* orthorhombic Al₂In₃P₄As in Imm2: PBEsol volume of the conventional unit cell 475.3 Å³, number of atoms in the cell 20
* tetragonal ZnCdSe₂ in P-4m2: PBEsol volume of the conventional unit cell 100.7 Å³, number of formula units Z 1
* orthorhombic AlZn₂BaSi in Fmm2: HSE06 volume of the conventional unit cell 433.9 Å³, number of formula units Z 4
* cubic CuPdPtRu in F-43m: r2SCAN+rVV10 volume of the conventional unit cell (Z = 4) 229.0 Å³
* orthorhombic PtBa₂H₄ in Pnma: r2SCAN+rVV10 volume of the conventional unit cell (Z = 4) 497.8 Å³, volume per atom 17.78 Å³
* tetragonal CoUP₂ in P4/nmm: r²SCAN volume of the conventional unit cell 128.7 Å³, number of formula units Z 2, volume per atom 16.09 Å³
* tetragonal Ta₁₀NiCu₈F₆₀ in I4/m: r2SCAN+U volume of the conventional unit cell (Z = 2) 3857 Å³
* ZnTe (zinc telluride): PET-OMat-S+D3(BJ) (machine-learned potential) volume of the conventional unit cell 225.7 Å³, number of formula units Z 4, volume per atom 28.21 Å³
* orthorhombic SnO (tin(II) oxide) in Cmc2₁: LDA volume of the conventional unit cell 269.8 Å³, number of formula units Z 8
* monoclinic In₄P₆O₂₁ in C2: r²SCAN volume of the conventional unit cell 848.8 Å³, number of formula units Z 2
* YPt3P in I4mm: PET-OMAD-S (machine-learned potential) volume of the conventional unit cell 170.7 Å³, number of atoms in the cell 10
* orthorhombic Ca₂SO in Pmma: WC volume of the conventional unit cell (Z = 2) 143.7 Å³, volume per atom 17.96 Å³